DFT results

With PET-OMAD-S (machine-learned potential), we obtain for orthorhombic BaYAgSe3 [Cmcm, #63] a lowest Γ-point phonon frequency excluding acoustic modes (imaginary reported as negative) of 42.04 1/cm, an average linear thermal expansion coefficient at 300 K of 15.87 ×10⁻⁶ K⁻¹, a Grüneisen constant γ at 300 K of 1.418, an isobaric heat capacity at 300 K of 148.32 J/(mol K) and an absolute entropy at 298.15 K of 256.62 J/(mol K). With r²SCAN+rVV10, we obtain for amorphous Al–Ti–Hf–O (15.4 at.% Al, 12.9 at.% Ti, 7.5 at.% Hf and 64.1 at.% O) (remark: a learned potential made the glass) a vibrational entropy at 300 K of 1.90 k_B per atom and an E_ZPE of 80.2 meV/atom. With PBEsol+DMFT, we obtain for Sr2Ti2O5 [P4/mmm] a Sommerfeld constant of 11.709 mJ/(mol K²). With r²SCAN, we obtain for Hf4Ir3Zn [I4/mmm] an energy above hull (E_hull) of 64 meV/atom, an E_coh of 6.85 eV atom⁻¹, a density of states at the Fermi energy of 0.43 per eV per atom, an unenhanced Sommerfeld coefficient γ of 8.16 mJ/(mol K²), a ρ_calc of 15.77 g/cm^3 and a formation energy with SOC of -0.816 eV atom⁻¹. Calculations on EuAuP [P63/mmc] with r²SCAN yield an energy above hull (E_hull) of 0.0 meV/atom, an E_coh of 4.06 eV atom⁻¹, a density of states at the Fermi energy of 0.23 per eV per atom, an unenhanced Sommerfeld coefficient γ of 1.62 mJ/(mol K²), a ρ_calc of 9.54 g/cm^3 and a formation energy with SOC of -1.086 eV atom⁻¹. With r²SCAN, we obtain for amorphous TaTiNbB (atomic ratio Ta:Ti:Nb:B = 39:29:8:24) (remark: a learned potential made the glass) a DOS at EF of 0.73 per eV per atom and a γ_bare of 2.0 ×10⁻⁴ k_B/K per atom. Calculations on NbCd3 [Pm-3m] with PBEsol yield a lowest Γ-point phonon frequency excluding acoustic modes (imaginary reported as negative) of 110.0 1/cm, an average linear thermal expansion coefficient at 300 K of 11.94 ×10⁻⁶ K⁻¹, a Grüneisen constant γ at 300 K of 1.889, an isobaric heat capacity at 300 K of 99.68 J/(mol K) and an absolute entropy at 298.15 K of 156.80 J/(mol K). Calculations on monoclinic Mg2Ag3Ga8 [C2/m, #12] with r²SCAN yield an energy above hull (E_hull) of 125 meV/atom, an E_coh of 2.63 eV atom⁻¹, a density of states at the Fermi energy of 0.32 per eV per atom, an unenhanced Sommerfeld coefficient γ of 9.8 mJ/(mol K²) and a ρ_calc of 6.25 g/cm^3. Calculations on Sr2LaRhO6 [P21/c] with r²SCAN yield an energy above hull (E_hull) of 47 meV/atom, an E_coh of 5.45 eV atom⁻¹, a density of states at the Fermi energy of 0.34 per eV per atom, an unenhanced Sommerfeld coefficient γ of 8.1 mJ/(mol K²) and a ρ_calc of 5.83 g/cm^3. Calculations on amorphous Nb–Ta–Ti–Te–O (10.6 at.% Nb, 7.3 at.% Ta, 4.9 at.% Ti, 7.6 at.% Te and 69.7 at.% O) with r²SCAN+rVV10 (remark: a learned potential made the glass) yield a vibrational entropy at 300 K of 2.45 k_B per atom and an E_ZPE of 70.0 meV/atom. Calculations on Fe2Co5Ir [I4/mmm] with r²SCAN yield an energy above hull (E_hull) of 22 meV/atom, an E_coh of 5.10 eV atom⁻¹, a density of states at the Fermi energy of 0.64 per eV per atom, an unenhanced Sommerfeld coefficient γ of 12.08 mJ/(mol K²), a ρ_calc of 10.63 g/cm^3 and a formation energy with SOC of -0.091 eV atom⁻¹. With r²SCAN, we obtain for RhSb [Pnma] an energy above hull (E_hull) of 0.0 meV/atom, an E_coh of 4.52 eV atom⁻¹, a density of states at the Fermi energy of 0.37 per eV per atom, an unenhanced Sommerfeld coefficient γ of 1.74 mJ/(mol K²), a ρ_calc of 10.01 g/cm^3 and a formation energy with SOC of -0.515 eV atom⁻¹. Measurements on RhSb (Pnma) find a density of 10.27 g/cm³ (X-ray).